Calculations on rhombohedral Co₄Ga₃Ge (space group #146) with r²SCAN yield a net moment of 3.17 μB per formula unit.